Simulation summary

At the r2SCAN level, Hf₃CS₂ [R3̄m] shows a formation energy per atom of -1.5 eV/atom.